{"formula": "CaCdP", "sg": "C2/m", "xc": "HSE06", "calculated VBM–CBM gap [eV]": 1.47}